Calculated properties

Compound & Space group & Theory & Result \\
\hline
rock-salt SrS & Fm-3m & r2SCAN & volume of the conventional unit cell 221.2 Å³; number of atoms in the cell 8; volume per atom 27.65 Å³ \\
Ti-Ag-Al compound TiAgAl$_{2}$ & No. 156 & PBEsol & volume of the conventional unit cell (4 atoms) 64.82 Å³; volume per atom 16.20 Å³ \\
calcium titanium nitride (CaTiN$_{2}$) & No. 141 & PBEsol & volume of the conventional unit cell 183.3 Å³; number of formula units Z 4 \\
Hf3C2Sb & P63/mmc & r2SCAN & volume of the conventional unit cell 187.9 Å³; number of formula units Z 2 \\